AgSb5Te4 (space group R-3m) was studied in r²SCAN+rVV10, where its magnetic moment equals 0.00 μB per formula unit.
LiV2O4 (space group Fd-3m) was studied in rSCAN, where its total magnetic moment per formula unit equals 3.00 μB.
Within r²SCAN, BaSrAlSbO6 (space group F-43m) is found to have a total spin moment per formula unit of 0.00 μB.
Within r²SCAN, LiSr$_2$NiO$_6$ (space group Fm$\bar{3}$m) is found to have a total spin moment of 3.0 μB per formula unit.
CoNi$_3$Cu$_8$ (space group Pm$\bar{3}$m) was studied in r²SCAN (remark: another spin order may be lower), where its M$_{tot}$ equals 2.17 μB per formula unit.
double perovskite Cs$_2$NaFeCl$_6$ was studied in r²SCAN0 (remark: in its own antiferromagnetic order), where its magnetic moment per formula unit equals 0.00 μB.
Cu$_4$CrF$_7$ (space group R3m) was studied in r²SCAN, where its magnetic moment equals 0.00 μB/formula unit.
Ge2ClF7 (space group Cm) was studied in r²SCAN+D4, where its magnetic moment per formula unit equals 0.00 μB.
CuTaWO7 (space group Cc) was studied in r²SCAN+rVV10, where its total spin moment per formula unit equals 0.00 μB.
Within r²SCAN, Sc$_2$SiSe (space group I4$_1$/amd) is found to have a net magnetic moment of 0.00 μB/formula unit.
CeB$_4$ (space group P4/mbm) was studied in r²SCAN, where its magnetic moment equals 0.2 μB/formula unit.
α-IrSn$_4$ was studied in r²SCAN, where its magnetic moment per formula unit equals 0.00 μB.
Within GGA-PBE, Cs$_2$Cu$_2$ZrTe$_4$ (space group P4$_2$/mcm) is found to have a magnetic moment per formula unit of 0.00 μB.
Cr$_4$ZrSe$_8$ (space group P$\bar{3}$m1) was studied in PBEsol+SOC (remark: another spin order may be lower), where its magnetic moment equals 10.78 μB/formula unit.
MnCo$_2$Sn$_3$ (space group Cmmm) was studied in r²SCAN (remark: other calculations of this phase find no net moment), where its magnetic moment equals 4.53 μB per formula unit.
FeCoPdNi (space group Pmmm) was studied in r²SCAN (remark: another spin order may be lower), where its total spin moment equals 5.79 μB per formula unit.
Within r²SCAN, μ-phase Ta$_7$Fe$_6$ is found to have a magnetic moment of 0.00 μB per formula unit.
Within r²SCAN, Sc$_3$Ga$_3$Al (space group Cmcm) is found to have a net moment per formula unit of 0.00 μB.
TiFe$_2$Co$_2$Ni$_7$ (space group P$\bar{4}$m2) was studied in LDA (remark: another spin order may be lower), where its total magnetic moment per formula unit equals 10.35 μB.
Ba$_3$Ho$_2$O$_6$ (space group I4/mmm) was studied in r²SCAN (remark: 4f moments left out), where its total spin moment per formula unit equals 0.00 μB.
Sr$_2$Cu$_3$O$_5$ (space group Immm) was studied in r²SCAN+U, where its magnetic moment equals 0.00 μB per formula unit.
Within r²SCAN+rVV10, Ca$_6$Pb$_5$ (space group Immm) is found to have a total spin moment of 0.00 μB per formula unit.
LiBe$_2$BO$_4$ (space group Pmn2$_1$) was studied in GGA-PBE, where its total spin moment equals 0.00 μB/formula unit.
NiHf$_7$O$_{16}$ (space group C2/c) was studied in r²SCAN, where its magnetic moment per formula unit equals 0.00 μB.